DFT (r2SCAN) predicts that CaCo₂Ga₂ (space group I4/mmm, #139) has a lightness (L*) of 79, an a* value of -2, a b* coordinate in CIELAB colour space of 1 and a chroma in the CIE L*a*b* colour space of 2. DFT (r2SCAN) gives AgNRhSr₂ (space group P4/mmm, #123) a lightness (L*) of 78, an a* value of 0.00, a b* coordinate in CIELAB colour space of 3 and a chroma in the CIE L*a*b* colour space of 3.